{"formula": "CaInI4", "sg": "C2/m, no. 12", "xc": "r2SCAN+rVV10", "theoretical E_gap with SO coupling [eV]": 0.00}
{"formula": "L12 Pt3Sn", "sg": "Pm-3m, no. 221", "xc": "r²SCAN", "theoretical E_gap with SO coupling [eV]": 0.00}
{"formula": "Cu6GeMoS8", "sg": "P63mc, no. 186", "xc": "HSE06", "theoretical E_gap with SO coupling [eV]": 1.76}
{"formula": "Sc3SnN2", "sg": "P63/mmc, no. 194", "xc": "HSE06", "theoretical E_gap with SO coupling [eV]": 0.00}
{"formula": "SrPdZnSb2", "sg": "P4/nmm, no. 129", "xc": "HSE06", "theoretical E_gap with SO coupling [eV]": 0.00}
{"formula": "Mg5IrAg", "sg": "P4/mmm, no. 123", "xc": "r²SCAN", "theoretical E_gap with SO coupling [eV]": 0.00}
{"formula": "AmOAt", "sg": "P4/nmm, no. 129", "xc": "r2SCAN+rVV10", "theoretical E_gap with SO coupling [eV]": 0.00}
{"formula": "Ge0.938Zn0.062Se", "sg": "Pnma, no. 62", "case": "random alloy", "xc": "HSE06", "theoretical E_gap with SO coupling [eV]": 1.50}
{"formula": "Cd0.75Mg0.25SiAs2", "sg": "I-42d, no. 122", "case": "random alloy", "xc": "HSE06", "theoretical E_gap with SO coupling [eV]": 1.62}
{"formula": "Ca2Pd4Sn3Bi", "sg": "P-4m2, no. 115", "xc": "r²SCAN", "theoretical E_gap with SO coupling [eV]": 0.00}
{"formula": "RaTeSe2", "sg": "Pm", "xc": "HSE06", "theoretical E_gap with SO coupling [eV]": 0.00}
{"formula": "Ba2MgAu3Al4", "sg": "P-4m2, no. 115", "xc": "r²SCAN", "theoretical E_gap with SO coupling [eV]": 0.00}
{"formula": "Au2GeSb", "sg": "R-3m, no. 166", "xc": "r²SCAN", "theoretical E_gap with SO coupling [eV]": 0.00}
{"formula": "La2MgAu4Si3", "sg": "P-4m2, no. 115", "xc": "r²SCAN", "theoretical E_gap with SO coupling [eV]": 0.00}
{"formula": "ZrAu3Al2", "sg": "P63/mmc, no. 194", "xc": "r²SCAN", "theoretical E_gap with SO coupling [eV]": 0.00}
{"formula": "SnSi35C36", "sg": "P3m1, no. 156", "xc": "HSE06+D3", "theoretical E_gap with SO coupling [eV]": 3.10, "mass density [g/cm^3]": 3.47, "energy above the lowest-energy combination of other phases [meV per atom]": 35}
{"formula": "Mg4RhBi", "sg": "C2/c", "xc": "HSE06", "theoretical E_gap with SO coupling [eV]": 0.00}
{"formula": "Ru2ZrSi", "sg": "Fm-3m, no. 225", "case": "temperature: 900, carriers: holes, doping: 19", "xc": "r2SCAN's bands with HSE06's correction to the gap (with spin-orbit coupling)", "theoretical E_gap with SO coupling [eV]": 0.90}
{"formula": "Sr5BiNi2O10", "sg": "I4/mmm", "xc": "r2SCAN+U", "theoretical E_gap with SO coupling [eV]": 0.00}
{"formula": "MgTi0.625Ge0.375O3", "sg": "R-3, no. 148", "case": "random alloy", "xc": "HSE06", "theoretical E_gap with SO coupling [eV]": 5.23}
{"formula": "HfTi2AuC", "sg": "P4/mmm, no. 123", "xc": "r²SCAN", "theoretical E_gap with SO coupling [eV]": 0.00}
{"formula": "Hf3Cu4Ga4", "sg": "Immm, no. 71", "xc": "r²SCAN", "theoretical E_gap with SO coupling [eV]": 0.00}
{"formula": "Mg6IrAg5", "sg": "Immm, no. 71", "xc": "r²SCAN", "theoretical E_gap with SO coupling [eV]": 0.00}
{"formula": "Fr2YbF6", "sg": "P-62m, no. 189", "xc": "r²SCAN", "theoretical E_gap with SO coupling [eV]": 0.00}